formula & space group & functional & result \\
\hline
Al2B3N5 & R3m & DFT (PBEsol) & unit cell volume (hexagonal axes, 30 atoms) 230.2 Å³ \\
N2 Sr1 Ti1 & P4/nmm, No. 129 & DFT (r2SCAN) & unit cell volume 115.9 Å³; number of formula units Z 2 \\
Al1 Cu4 Zn2 & I4/mmm, No. 139 & DFT (r2SCAN) & unit cell volume 190.2 Å³; number of formula units Z 2; volume per atom 13.58 Å³ \\
Co1 In2 Li4 Zn1 & R3m, No. 160 & DFT (PBEsol) & unit cell volume (hexagonal axes) 364.7 Å³; number of formula units Z 3 \\
Ca1 Ge1 N2 & R$\bar{3}$m, No. 166 & DFT (PBEsol) & unit cell volume (hexagonal axes) 206.8 Å³; number of formula units Z 3 \\
Ni3Zn3Ga & R-3m & DFT (r2SCAN) & unit cell volume (hexagonal axes, 21 atoms) 271.3 Å³; volume per atom 12.92 Å³ \\
Ca1 Pb1 Te2 & P4/mmm, No. 123 & TPSS & unit cell volume 135.6 Å³; number of formula units Z 1; volume per atom 33.90 Å³ \\
GePb7C7Sn & P3m1 & DFT (PBE) & unit cell volume (16 atoms) 325.3 Å³; volume per atom 20.33 Å³ \\
Hg1 Mg1 Se4 Sn2 & P2/m, No. 10 & PET-OMat-S (machine-learned potential) & unit cell volume (8 atoms) 202.9 Å³; volume per atom 25.36 Å³ \\
B1 Gd2 & R$\bar{3}$m, No. 166 & PBEsol+U & unit cell volume (hexagonal axes) 221.7 Å³; number of formula units Z 3; volume per atom 24.64 Å³ \\
Te2 Tl1 Y1 & R$\bar{3}$m, No. 166 & r2SCAN+rVV10 & unit cell volume (hexagonal axes) 409.3 Å³; number of formula units Z 3 \\
wurtzite beryllium sulfide & P6$_{3}$mc, No. 186 & DFT-LDA & unit cell volume 55.50 Å³; number of formula units Z 2; volume per atom 13.88 Å³ \\
As1 Sc4 Te4 & I4/m, No. 87 & hybrid DFT (HSE06) & unit cell volume 478.5 Å³; number of formula units Z 2 \\
Ba2 Ca1 F12 Zn3 & R$\bar{3}$m, No. 166 & DFT (r2SCAN) & unit cell volume (hexagonal axes) 770.0 Å³; number of atoms in the cell 54; volume per atom 14.26 Å³ \\
Cd1 Mg1 O3 Zn1 & P3m1, No. 156 & DFT (PBEsol) & unit cell volume (Z = 2) 159.1 Å³ \\
C1 Hf1 N1 Zr1 & R3m, No. 160 & SevenNet-l3i5 (machine-learned potential) & unit cell volume (hexagonal axes) 149.2 Å³; number of formula units Z 3 \\
Au1 Bi2 Zr6 & P$\bar{6}$2m, No. 189 & vdW-DF-cx & unit cell volume 204.1 Å³; number of formula units Z 1 \\
Ca1 O6 Pb1 Zr2 & R3m, No. 160 & DFT (PBEsol) & unit cell volume (hexagonal axes) 428.7 Å³; number of formula units Z 3 \\
Ag1 Au5 P1 & P4/mmm, No. 123 & PET-OMat-S (machine-learned potential) & unit cell volume (7 atoms) 127.5 Å³ \\
Ag4 S1 Se3 & Pm, No. 6 & DFT (PBEsol) & unit cell volume (8 atoms) 162.5 Å³; volume per atom 20.32 Å³ \\
B2 C1 Ir2 La1 & I4/mmm, No. 139 & DFT (PBEsol) & unit cell volume (Z = 2) 154.6 Å³ \\
La3TaO7 & C2221 & PBEsol0 & unit cell volume (44 atoms) 650.6 Å³; volume per atom 14.79 Å³ \\
Hf1 O1 Ti2 & Cmmm, No. 65 & OFR2 & unit cell volume 114.1 Å³; number of atoms in the cell 8 \\
YSc4Si3 & P-31m & DFT (PBE) & unit cell volume (Z = 2) 333.8 Å³ \\